Within r2SCAN, BaBi6O20P4 (P-1) is found to have a mean on site force constant (Ba) of 131 N/m, a mean on site force constant (Bi) of 185 N/m, a mean on site force constant (P) of 958 N/m and a mean on site force constant (O) of 275 N/m.
AgNa5Ge2S7 (C2/c) was studied in r2SCAN, where its mean on site force constant (Na) equals 29 N/m, its mean on site force constant (Ag) equals 35 N/m, its mean on site force constant (Ge) equals 268 N/m and its mean on site force constant (S) equals 118 N/m.
BeSrF4 (P2_1/c) was studied in r2SCAN, where its mean on site force constant (Sr) equals 111 N/m, its mean on site force constant (Be) equals 316 N/m and its mean on site force constant (F) equals 138 N/m.
Within r2SCAN, HgTm (Pm-3m) is found to have a mean on site force constant (Tm) of 76 N/m and a mean on site force constant (Hg) of 44 N/m.
Within r2SCAN, Na2Er2O7B2 (P2_1/c) is found to have a mean on site force constant (Na) of 57 N/m, a mean on site force constant (Er) of 248 N/m, a mean on site force constant (B) of 631 N/m and a mean on site force constant (O) of 297 N/m.
ThB2O5 (C2/c) was studied in r2SCAN, where its mean on site force constant (Th) equals 304 N/m, its mean on site force constant (B) equals 641 N/m and its mean on site force constant (O) equals 348 N/m.
Fe2W (P6_3/mmc) was studied in r2SCAN, where its mean on site force constant (W) equals 160 N/m and its mean on site force constant (Fe) equals 227 N/m.
Within r2SCAN, KNa2BN2 (I4/mmm) is found to have a mean on site force constant (K) of 34 N/m, a mean on site force constant (Na) of 64 N/m, a mean on site force constant (B) of 570 N/m and a mean on site force constant (N) of 323 N/m.